Calculated properties

With r²SCAN, we obtain for tetragonal intermetallic Y4PdAl3 in P4/mmm a permittivity at 633 nm (ε1) of -3.0 and a permittivity at 633 nm (ε2) of 28.
Calculations on rhombohedral intermetallic Ba8RhPt3 in R-3m with r²SCAN+rVV10 yield a plasma frequency of 2.48 eV, a rms Fermi velocity of 4.83 ×10⁵ m/s, a resistivity times mean free path of 39.7 ×10⁻¹⁶ Ω m², a lowest plasma frequency of 2.25 eV, a highest plasma frequency of 2.58 eV and a resistivity times mean free path along best axis of 37.3 ×10⁻¹⁶ Ω m².
With DD-r²SCANH with spin-orbit coupling, we obtain for orthorhombic K3TlNbO3F3 in Aem2 a theoretical band gap of 4.64 eV.
With HSE06+SOC, we obtain for electron carriers in monoclinic BiBO3 (bismuth orthoborate) in P2_1/c a Seebeck coefficient at 600 K (doping 1e+18 per cm³) of -793 μV/K, a Seebeck coefficient at 600 K (doping 1e+19 per cm³) of -595 μV/K, a Seebeck coefficient at 600 K (doping 1e+20 per cm³) of -396 μV/K and a Seebeck coefficient at 600 K (doping 1e+21 per cm³) of -199 μV/K.
Calculations on P4/mmm PdHg(110) on I4/mmm Bi2O2Te(101) with r²SCAN+rVV10 yield a shortest distance across of 2.63 Å.
Calculations on wurtzite-derived Zn3WN4 with r²SCAN yield a rms displacement along one axis at 298 K (Zn) of 0.078 Å, a rms displacement along one axis at 298 K (W) of 0.056 Å and a rms displacement along one axis at 298 K (N) of 0.073 Å.
Calculations on monoclinic SmCH in C2/m with r²SCAN yield a permittivity at 633 nm (ε1) of -3.1 and a permittivity at 633 nm (ε2) of 9.8.
Calculations on the alpha'-strontium orthosilicate (001) surface in Pnma with r²SCAN yield a surface energy of 0.84 J/m2.
Calculations on SrYAl3O7 in Cmm2 with r²SCAN shifted to the HSE06 gap yield an onset of direct absorption at 1 per μm of 6.25 eV, a theoretical onset above band gap of 0.29 eV, an onset of direct absorption at 10 per μm of 7.13 eV, a direct absorption at 589 nm of 0.00 per μm and an efficiency of an ideal solar cell 0.5 μm thick by direct absorption of 0.0 %.
With optB86b-vdW, we obtain for trigonal Mo2SiSe2S4 in P-3m1 a formation energy of -0.75 eV/atom.
Calculations on non-crystalline Si0.65Ca0.24Al0.11OxNy (N/(N+O) = 0.37) with r²SCAN+rVV10 (remark: a learned potential made the glass) yield an electronic dielectric constant of 3.10 and a static dielectric constant of 8.46.
With GGA-PBEsol, we obtain for trigonal molybdenum tin oxide (Mo6Sn2O) in P-3m1 a bulk modulus of 230 GPa.